formula; space group; theory; result
Zr₂TaWN₂; P4mm, no. 99; revPBE; "conventional cell volume 90.41 Å³; number of atoms in the cell 6"
Mo₂S₃Se; Cm, no. 8; DFT (LDA); "conventional cell volume 210.8 Å³; number of formula units Z 2"
W₂HfSi₂C₅; P3m1, no. 156; SCAN+rVV10; conventional cell volume (10 atoms) 123.0 Å³
Rb₄OI₂; I4/mmm, no. 139; DFT-r2SCAN; "conventional cell volume (Z = 2) 565.0 Å³; volume per atom 40.36 Å³"